Calculated properties

Crystal & Symmetry & Theory & Result & experiment \\
\hline
In2Ga3Sn2 & P-1 & r2SCAN meta-GGA & ΔE$_{hull}$ 86 meV/atom; cohesive energy 2.75 eV/atom; density of states at the Fermi level 0.34 per eV per atom; unrenormalised electronic heat capacity coefficient 5.60 mJ/(mol K²); ρ$_{calc}$ 6.58 g/cc; formation enthalpy with spin-orbit coupling 0.086 eV/atom & - \\
Rh2NdGe2 & I4/mmm & r2SCAN meta-GGA & ΔE$_{hull}$ 0.0 meV/atom; density of states at the Fermi level 0.54 per eV per atom; unrenormalised electronic heat capacity coefficient 6.30 mJ/(mol K²); ρ$_{calc}$ 9.11 g/cc & - \\
Pt-Cu-Au compound Pt$_2$Cu$_5$Au & I4/mmm, no. 139 & r2SCAN meta-GGA & ΔE$_{hull}$ 27 meV/atom; cohesive energy 4.40 eV/atom; density of states at the Fermi level 0.30 per eV per atom; unrenormalised electronic heat capacity coefficient 5.60 mJ/(mol K²); ρ$_{calc}$ 14.11 g/cc; formation enthalpy with spin-orbit coupling -0.114 eV/atom & - \\
Ba-Mg-Ga compound BaMg$_9$Ga$_2$ & I4$_1$/amd, no. 141 & r2SCAN meta-GGA & ΔE$_{hull}$ 23 meV/atom; cohesive energy 2.08 eV/atom; density of states at the Fermi level 0.40 per eV per atom; unrenormalised electronic heat capacity coefficient 11.3 mJ/(mol K²); ρ$_{calc}$ 2.88 g/cc & - \\
Cr$_2$La$_2$Si$_2$N & C2/m, no. 12 & r2SCAN meta-GGA & ΔE$_{hull}$ 34 meV/atom; cohesive energy 4.92 eV/atom; density of states at the Fermi level 0.20 per eV per atom; unrenormalised electronic heat capacity coefficient 3.36 mJ/(mol K²); ρ$_{calc}$ 5.76 g/cc & - \\
CsFePuSe3 & Cmcm & r2SCAN+rVV10 & ΔE$_{hull}$ 22 meV/atom; cohesive energy 4.28 eV/atom; density of states at the Fermi level 0.16 per eV per atom; unrenormalised electronic heat capacity coefficient 2.34 mJ/(mol K²); ρ$_{calc}$ 6.13 g/cc; formation enthalpy with spin-orbit coupling -1.353 eV/atom & - \\
Al$_2$AuIr$_2$NiTi$_2$ & P-4m2, no. 115 & r2SCAN meta-GGA & ΔE$_{hull}$ 89 meV/atom; cohesive energy 5.61 eV/atom; density of states at the Fermi level 0.31 per eV per atom; unrenormalised electronic heat capacity coefficient 5.84 mJ/(mol K²); ρ$_{calc}$ 11.41 g/cc; formation enthalpy with spin-orbit coupling -0.756 eV/atom & - \\
PbSn3Se4 & Cmmm & r2SCAN+rVV10 & ΔE$_{hull}$ 35 meV/atom; cohesive energy 3.53 eV/atom; density of states at the Fermi level 0.013 per eV per atom; unrenormalised electronic heat capacity coefficient 0.24 mJ/(mol K²); ρ$_{calc}$ 6.67 g/cc; formation enthalpy with spin-orbit coupling -0.461 eV/atom & - \\
V-Ni-In compound VNi$_{15}$In$_4$ & P4/mmm, no. 123 & r2SCAN meta-GGA & ΔE$_{hull}$ 45 meV/atom; cohesive energy 4.29 eV/atom; density of states at the Fermi level 0.59 per eV per atom; unrenormalised electronic heat capacity coefficient 27.6 mJ/(mol K²); ρ$_{calc}$ 9.42 g/cc & - \\
V3Ni & Pm-3n & r2SCAN meta-GGA & ΔE$_{hull}$ 0.0 meV/atom; cohesive energy 4.84 eV/atom; density of states at the Fermi level 0.96 per eV per atom; unrenormalised electronic heat capacity coefficient 9.08 mJ/(mol K²); ρ$_{calc}$ 7.03 g/cc & - \\
Y5Rh2Zn & I4/mcm & r2SCAN meta-GGA & ΔE$_{hull}$ 24 meV/atom; cohesive energy 4.69 eV/atom; density of states at the Fermi level 0.69 per eV per atom; unrenormalised electronic heat capacity coefficient 13.04 mJ/(mol K²); ρ$_{calc}$ 6.05 g/cc & - \\
BaFe2Ga9 & P6/mmm & r2SCAN meta-GGA & ΔE$_{hull}$ 48 meV/atom; cohesive energy 3.30 eV/atom; density of states at the Fermi level 0.19 per eV per atom; unrenormalised electronic heat capacity coefficient 5.4 mJ/(mol K²); ρ$_{calc}$ 6.83 g/cc & - \\
Zr-Ta-Nb compound ZrTa$_5$Nb$_4$ & P4/mmm, no. 123 & r2SCAN meta-GGA & ΔE$_{hull}$ 49 meV/atom; cohesive energy 7.08 eV/atom; density of states at the Fermi level 1.29 per eV per atom; unrenormalised electronic heat capacity coefficient 30.4 mJ/(mol K²); ρ$_{calc}$ 12.25 g/cc; formation enthalpy with spin-orbit coupling 0.042 eV/atom & - \\
uranium nitride (U$_2$N$_3$) & P-3m1, no. 164 & r2SCAN meta-GGA & ΔE$_{hull}$ 27 meV/atom; cohesive energy 6.70 eV/atom; density of states at the Fermi level 0.35 per eV per atom; unrenormalised electronic heat capacity coefficient 4.15 mJ/(mol K²); ρ$_{calc}$ 12.54 g/cc; formation enthalpy with spin-orbit coupling -1.696 eV/atom & density 12.24 g/cm³ (β, hexagonal, theoretical (full) density); U2N3 (Ia-3): formation enthalpy -169 kcal/mol (298 K) \\
hafnium manganese aluminum germanide (Hf$_3$MnAl$_3$Ge$_2$) & P-62m, no. 189 & r2SCAN meta-GGA & ΔE$_{hull}$ 60 meV/atom; cohesive energy 5.04 eV/atom; density of states at the Fermi level 0.36 per eV per atom; unrenormalised electronic heat capacity coefficient 7.56 mJ/(mol K²); ρ$_{calc}$ 9.05 g/cc; formation enthalpy with spin-orbit coupling -0.502 eV/atom & - \\
Sc-Mg-Ag compound ScMg$_3$Ag & Pnma, no. 62 & r2SCAN meta-GGA & ΔE$_{hull}$ 37 meV/atom; cohesive energy 2.50 eV/atom; density of states at the Fermi level 0.61 per eV per atom; unrenormalised electronic heat capacity coefficient 7.20 mJ/(mol K²); ρ$_{calc}$ 3.51 g/cc & - \\
vanadium molybdenum boride (V$_3$Mo$_2$B$_6$) & Cmmm, no. 65 & r2SCAN meta-GGA & ΔE$_{hull}$ 19 meV/atom; cohesive energy 6.41 eV/atom; density of states at the Fermi level 0.50 per eV per atom; unrenormalised electronic heat capacity coefficient 12.9 mJ/(mol K²); ρ$_{calc}$ 6.76 g/cc & - \\
VNi6Ge & P4/mmm & r2SCAN meta-GGA & ΔE$_{hull}$ 12 meV/atom; cohesive energy 4.78 eV/atom; density of states at the Fermi level 0.65 per eV per atom; unrenormalised electronic heat capacity coefficient 12.16 mJ/(mol K²); ρ$_{calc}$ 9.02 g/cc & - \\
Ir3AuZn4 & I4/mmm & r2SCAN meta-GGA & ΔE$_{hull}$ 29 meV/atom; cohesive energy 4.05 eV/atom; density of states at the Fermi level 0.35 per eV per atom; unrenormalised electronic heat capacity coefficient 6.56 mJ/(mol K²); ρ$_{calc}$ 15.43 g/cc; formation enthalpy with spin-orbit coupling -0.204 eV/atom & - \\
Ru-In-Sn compound RuInSn$_2$ & Cmcm, no. 63 & r2SCAN meta-GGA & ΔE$_{hull}$ 74 meV/atom; cohesive energy 3.90 eV/atom; density of states at the Fermi level 0.44 per eV per atom; unrenormalised electronic heat capacity coefficient 4.12 mJ/(mol K²); ρ$_{calc}$ 8.96 g/cc; formation enthalpy with spin-orbit coupling -0.098 eV/atom & - \\
Ta-V-Ru compound Ta$_3$VRu & C2/m, no. 12 & r2SCAN meta-GGA & ΔE$_{hull}$ 70 meV/atom; cohesive energy 7.20 eV/atom; density of states at the Fermi level 0.58 per eV per atom; unrenormalised electronic heat capacity coefficient 6.80 mJ/(mol K²); ρ$_{calc}$ 14.31 g/cc; formation enthalpy with spin-orbit coupling -0.235 eV/atom & - \\
NbPd5Ag2 & I4/mmm & r2SCAN meta-GGA & ΔE$_{hull}$ 1 meV/atom; cohesive energy 4.36 eV/atom; density of states at the Fermi level 0.33 per eV per atom; unrenormalised electronic heat capacity coefficient 6.24 mJ/(mol K²); ρ$_{calc}$ 11.13 g/cc & - \\
palladium gold antimonide (Pd$_4$Au$_3$Sb$_2$) & C2/m, no. 12 & r2SCAN meta-GGA & ΔE$_{hull}$ 81 meV/atom; cohesive energy 3.75 eV/atom; density of states at the Fermi level 0.29 per eV per atom; unrenormalised electronic heat capacity coefficient 6.21 mJ/(mol K²); ρ$_{calc}$ 13.36 g/cc; formation enthalpy with spin-orbit coupling -0.210 eV/atom & - \\
Nb-V-Ru compound Nb$_{14}$VRu & P4/mmm, no. 123 & r2SCAN meta-GGA & ΔE$_{hull}$ 17 meV/atom; cohesive energy 6.38 eV/atom; density of states at the Fermi level 1.09 per eV per atom; unrenormalised electronic heat capacity coefficient 41.0 mJ/(mol K²); ρ$_{calc}$ 8.65 g/cc & - \\
Zr4Ta2C5 & C2/m & r2SCAN meta-GGA & ΔE$_{hull}$ 0.0 meV/atom; cohesive energy 7.90 eV/atom; density of states at the Fermi level 0.25 per eV per atom; unrenormalised electronic heat capacity coefficient 6.6 mJ/(mol K²); ρ$_{calc}$ 8.83 g/cc; formation enthalpy with spin-orbit coupling -0.921 eV/atom & - \\
CoYBC & P4/nmm, no. 129 & r2SCAN meta-GGA & ΔE$_{hull}$ 61 meV/atom; cohesive energy 6.10 eV/atom; density of states at the Fermi level 0.52 per eV per atom; unrenormalised electronic heat capacity coefficient 4.92 mJ/(mol K²); ρ$_{calc}$ 5.84 g/cc & - \\
Ca-La-In compound CaLa$_2$In$_2$ & P4/mbm, no. 127 & r2SCAN meta-GGA & ΔE$_{hull}$ 49 meV/atom; cohesive energy 3.50 eV/atom; density of states at the Fermi level 0.74 per eV per atom; unrenormalised electronic heat capacity coefficient 8.70 mJ/(mol K²); ρ$_{calc}$ 5.38 g/cc & - \\
hafnium zirconium nickel phosphide (HfZrNiP) & P2$_1$/m, no. 11 & r2SCAN meta-GGA & ΔE$_{hull}$ 29 meV/atom; cohesive energy 6.07 eV/atom; density of states at the Fermi level 0.64 per eV per atom; unrenormalised electronic heat capacity coefficient 6.04 mJ/(mol K²); ρ$_{calc}$ 9.11 g/cc; formation enthalpy with spin-orbit coupling -1.046 eV/atom & - \\
Y-Sc-Ga compound Y$_2$ScGa$_2$ & P4/mbm, no. 127 & r2SCAN meta-GGA & ΔE$_{hull}$ 10 meV/atom; cohesive energy 4.24 eV/atom; density of states at the Fermi level 0.67 per eV per atom; unrenormalised electronic heat capacity coefficient 7.85 mJ/(mol K²); ρ$_{calc}$ 5.05 g/cc & - \\
ZnPuAsO & R-3m, no. 166 & r2SCAN meta-GGA & ΔE$_{hull}$ 0.0 meV/atom; cohesive energy 4.44 eV/atom; density of states at the Fermi level 0.10 per eV per atom; unrenormalised electronic heat capacity coefficient 0.96 mJ/(mol K²); ρ$_{calc}$ 9.06 g/cc; formation enthalpy with spin-orbit coupling -1.808 eV/atom & - \\
Zr-Ti-Ru compound ZrTi$_5$Ru$_4$ & P4/mmm, no. 123 & r2SCAN meta-GGA & ΔE$_{hull}$ 26 meV/atom; cohesive energy 6.08 eV/atom; density of states at the Fermi level 0.41 per eV per atom; unrenormalised electronic heat capacity coefficient 9.8 mJ/(mol K²); ρ$_{calc}$ 7.90 g/cc & - \\
strontium rhodium arsenide (Sr$_3$Rh$_4$As$_4$) & I-43m, no. 217 & r2SCAN meta-GGA & ΔE$_{hull}$ 80 meV/atom; cohesive energy 4.38 eV/atom; density of states at the Fermi level 0.84 per eV per atom; unrenormalised electronic heat capacity coefficient 21.7 mJ/(mol K²); ρ$_{calc}$ 7.03 g/cc & - \\